compound, symmetry, case, functional, inelastic lifetime τ of 2 eV electrons from PBEsol-based G0W0 [fs], "electron λ_inel (2 eV, G₀W₀ on PBEsol) [nm]", hole lifetime at 2 eV (G0W0 on PBEsol) [fs], hole IMFP at 2 eV from PBEsol-based G0W0 [nm]
PdAsSe, P213, start: PBEsol, G₀W₀@PBEsol, 5.7, 2.1, 8.7, 2.4